Ta2VO6 in P42/mnm, temperature: 300 by Boltzmann equation in PET-OMat, on a structure that the potential relaxed and DFT didn't -> relative coherence contribution to the lattice thermal conductivity at 300 K (BTE, machine-learned potential) 5.00 %, four-phonon scattering fraction for heat-carrying phonons at 300 K (BTE, MLIP) 8.0 %, phonon mean-free-path at a normalised accumulated thermal conductivity of 0.5 at 300 K (Peierls–Boltzmann equation, ML interatomic potential) 36.5 nm, a-axis lattice thermal conductivity at 300 K (BTE, machine-learned potential) 9.26 W/mK, lattice thermal conductivity along the b axis at 300 K from the Boltzmann transport equation with a machine-learning potential 9.26 W/mK, lattice contribution to the c-axis thermal conductivity at 300 K from Boltzmann transport theory with a machine learning potential (MLP) 7.29 W/mK
AlSe in P6$_3$/mmc, no. 194, temperature: 300 by Boltzmann equation in PET-MAD, on a structure that the potential relaxed and DFT didn't -> relative coherence contribution to the lattice thermal conductivity at 300 K (BTE, machine-learned potential) 0.00 %, four-phonon scattering fraction for heat-carrying phonons at 300 K (BTE, MLIP) 9.0 %, phonon mean-free-path at a normalised accumulated thermal conductivity of 0.5 at 300 K (Peierls–Boltzmann equation, ML interatomic potential) 149.0 nm, a-axis lattice thermal conductivity at 300 K (BTE, machine-learned potential) 41.69 W/mK, lattice thermal conductivity along the b axis at 300 K from the Boltzmann transport equation with a machine-learning potential 41.69 W/mK, lattice contribution to the c-axis thermal conductivity at 300 K from Boltzmann transport theory with a machine learning potential (MLP) 1.17 W/mK